Simulation summary

Crystal & Symmetry & Theory & Result \\
\hline
Ba$_{4}$CuZn$_{3}$ & Pmm2, orthorhombic & r2SCAN & energy above hull 38 meV/atom; cohesive energy 2.18 eV/atom; states at Fermi level 1.03 per eV per atom; unenhanced Sommerfeld coefficient 19.36 mJ/(mol K²); density 4.92 g/cm³ \\
CHfTi & C2/m, monoclinic & r2SCAN & energy above hull 72 meV/atom; cohesive energy 6.92 eV/atom; states at Fermi level 0.56 per eV per atom; unenhanced Sommerfeld coefficient 3.93 mJ/(mol K²); density 8.82 g/cm³; formation energy with spin-orbit coupling -0.698 eV/atom \\
Nb$_{2}$PdTe$_{6}$ & C2/m, monoclinic & r2SCAN+rVV10 & energy above hull 9 meV/atom; cohesive energy 4.14 eV/atom; states at Fermi level 0.25 per eV per atom; unenhanced Sommerfeld coefficient 5.22 mJ/(mol K²); density 7.15 g/cm³; formation energy with spin-orbit coupling -0.469 eV/atom \\
Ni$_{4}$O$_{6}$Zn & Cmcm, orthorhombic & r2SCAN+U & energy above hull 92 meV/atom; states at Fermi level 0.23 per eV per atom; unenhanced Sommerfeld coefficient 5.8 mJ/(mol K²); density 6.45 g/cm³ \\
Sc5MgNi6 & Immm & r2SCAN & energy above hull 20 meV/atom; cohesive energy 4.56 eV/atom; states at Fermi level 0.60 per eV per atom; unenhanced Sommerfeld coefficient 17.0 mJ/(mol K²); density 5.43 g/cm³ \\
As$_{2}$Fe$_{4}$Zr & P4$_{2}$/mnm, tetragonal & r2SCAN & energy above hull 71 meV/atom; cohesive energy 4.65 eV/atom; states at Fermi level 0.57 per eV per atom; unenhanced Sommerfeld coefficient 9.45 mJ/(mol K²); density 7.81 g/cm³ \\
Ga$_{4}$Pt$_{2}$Sc$_{3}$ & C2/m, monoclinic & r2SCAN & energy above hull 17 meV/atom; cohesive energy 4.86 eV/atom; states at Fermi level 0.29 per eV per atom; unenhanced Sommerfeld coefficient 6.03 mJ/(mol K²); density 8.61 g/cm³; formation energy with spin-orbit coupling -0.990 eV/atom \\
CCuNiY$_{2}$ & P4/mmm, tetragonal & r2SCAN & energy above hull 57 meV/atom; cohesive energy 5.21 eV/atom; states at Fermi level 0.59 per eV per atom; unenhanced Sommerfeld coefficient 7.00 mJ/(mol K²); density 5.87 g/cm³ \\
AgIrLa$_{2}$Pd & P4/nmm, tetragonal & r2SCAN & energy above hull 47 meV/atom; cohesive energy 5.05 eV/atom; states at Fermi level 0.33 per eV per atom; unenhanced Sommerfeld coefficient 3.85 mJ/(mol K²); density 9.40 g/cm³; formation energy with spin-orbit coupling -0.626 eV/atom \\
Y6CuAl5 & Cmmm & r2SCAN & energy above hull 48 meV/atom; cohesive energy 4.28 eV/atom; states at Fermi level 0.45 per eV per atom; unenhanced Sommerfeld coefficient 12.7 mJ/(mol K²); density 4.38 g/cm³ \\
MgAgP & P63/mmc & r2SCAN & energy above hull 284 meV/atom; cohesive energy 2.85 eV/atom; states at Fermi level 0.014 per eV per atom; unenhanced Sommerfeld coefficient 0.09 mJ/(mol K²); density 4.99 g/cm³ \\
Ba$_{2}$GaPd$_{6}$Zn & C2/m, monoclinic & r2SCAN & energy above hull 67 meV/atom; cohesive energy 3.89 eV/atom; states at Fermi level 0.30 per eV per atom; unenhanced Sommerfeld coefficient 7.1 mJ/(mol K²); density 8.05 g/cm³ \\
LaLuO$_{2}$ & R-3m, rhombohedral & r2SCAN & energy above hull 65 meV/atom; cohesive energy 6.61 eV/atom; states at Fermi level 0.16 per eV per atom; unenhanced Sommerfeld coefficient 1.52 mJ/(mol K²); density 9.54 g/cm³ \\
CrCuGa$_{2}$Rh$_{4}$ & P4/mmm, tetragonal & r2SCAN & energy above hull 0.0 meV/atom; cohesive energy 4.84 eV/atom; states at Fermi level 0.38 per eV per atom; unenhanced Sommerfeld coefficient 7.20 mJ/(mol K²); density 10.43 g/cm³ \\
CuTe$_{2}$V & P2$_{1}$/m, monoclinic & r2SCAN & energy above hull 6 meV/atom; cohesive energy 3.68 eV/atom; states at Fermi level 0.14 per eV per atom; unenhanced Sommerfeld coefficient 1.32 mJ/(mol K²); density 6.66 g/cm³; formation energy with spin-orbit coupling -0.401 eV/atom \\
Au$_{2}$BaMg$_{2}$ & I4/mmm, tetragonal & r2SCAN & energy above hull 0.0 meV/atom; cohesive energy 3.11 eV/atom; states at Fermi level 0.42 per eV per atom; unenhanced Sommerfeld coefficient 4.95 mJ/(mol K²); density 7.63 g/cm³; formation energy with spin-orbit coupling -0.662 eV/atom \\